Simulation summary

At the r2SCAN level, Ti₄ZnSn in #12 shows a shear modulus of elasticity of 64.8 GPa, a modulus of elasticity of 163 GPa, a Poisson's ratio σ of 0.26, a ρ of 6.04 g/cm^3, a bulk modulus of 113 GPa and a universal anisotropy index A^U of 1.7.
At the r2SCAN+rVV10 level, AgMg₂InTe₄ in #121 shows a max. phonon frequency of 281 1/cm, a highest zone-centre LO frequency of 281 1/cm, an average phonon wavenumber of 131 1/cm, a Debye temperature from the mean phonon frequency of 252 K, a width of the largest phonon bandgap of 56 1/cm and a zero-point vibrational energy (ZPVE) of 24.5 meV atom⁻¹.
According to r2SCAN, Cs2NaGaF6 in R-3m has a vibrational free energy F_vib at T = 50 K of 40 meV atom⁻¹, a vibrational free energy F_vib at T = 100 K of 37 meV atom⁻¹, a vibrational free energy F_vib at T = 200 K of 19 meV atom⁻¹, a vibrational free energy F_vib at T = 298 K of -8 meV atom⁻¹, a vibrational free energy F_vib at T = 600 K of -132 meV atom⁻¹ and a vibrational free energy F_vib at T = 1000 K of -355 meV atom⁻¹.
At the r2SCAN level, B₄AlSb₃As₂ in #44 shows a frequency of the lowest Γ-point optical mode (negative values denote imaginary frequencies) of 59.95 1/cm.
At the AM05 level, Ag₄HF₃ in #221 shows an effective mass of electrons of 0.40 m₀.
At the HSE06 level, Y4Zr3O12 in P-1 shows an ε∞ of 3.95, a refractive index of 1.99, a linear birefringence of 0.050, a below-bandgap Fresnel reflectance of 0.109 and an electronic polarizability of 29.8 Å³ per formula unit.
At the r2SCAN+U level, CrMoO₄ in #65 shows an electron effective mass along a of 0.35 m₀ and a me*[001] of 0.48 m₀.
At the r2SCAN level, Ga₂AlN₃ in #44 shows a cell volume per atom of 11.1 Å3/atom.
According to r2SCAN+rVV10, BaZnF₄ in #36 has a ρ of 5.32 g/cm^3, an energy relative to competing phases of 6 meV atom⁻¹ and an E_coh of 4.67 eV per atom.
According to PET-OMat-S (machine-learned potential), BaAgAl3 in I4mm (remark: without LO-TO splitting) has a highest-frequency Γ mode without LO–TO splitting of 261 1/cm.
According to r2SCAN, tetragonal Ta₅Si₃ (at T = 300 K) has a cubic force at classical thermal amplitudes (% of harmonic) of 10, a four-phonon scattering as a percentage of all scattering of heat-carrying phonons of 12 and a percentage contribution of tunneling to thermal conductivity of 0.00.
According to HSE06+SOC, CB electrons in LaIr₄B₄ in #86 has a Seebeck coefficient S at T = 300 K and doping concentration 1e+18 cm⁻³ of 5 μV K⁻¹, a Seebeck coefficient S at T = 300 K and doping concentration 1e+19 cm⁻³ of 6 μV K⁻¹, a Seebeck coefficient S at T = 300 K and doping concentration 1e+20 cm⁻³ of 7 μV K⁻¹ and a Seebeck coefficient S at T = 300 K and doping concentration 1e+21 cm⁻³ of 10 μV K⁻¹.
At the r2SCAN level, MgTi₂Mo in #123 shows an unscreened free-carrier plasma energy ħω_p of 3.49 eV, a minimum principal-axis bare plasma energy ħω_p,min of 3.18 eV, a ħω of the lowest plasmon of 14.66 eV, a solar absorptivity of the opaque material of 43 %, a luminous transmittance of a 10 nm thick film of 20 % and a spectral width of the indefinite-permittivity range of 0.00 eV.
According to r2SCAN, N on O's site next to Nb on Sn's site in rutile SnO2 in P42/mnm has a pair binding energy ((N_O-Nb_Sn)• formed from N_O× + Nb_Sn•, positive means attraction) of -0.15 eV and a pair binding energy ((N_O-Nb_Sn)× formed from N_O′ + Nb_Sn•, positive means attraction) of 0.94 eV.
At the HSE06 level, a zinc–vacancy defect pair (Zn_Ga–V_N) in wurtzite GaN in #186 (remark: shallow levels aren't counted) shows a highest charge state in which the defect is stable of 2 e and a lower limit of the stable charge-state range of 0 e.
According to r2SCAN, Sr3In3Al in C2/m has a cell volume per atom of 32.4 Å3/atom.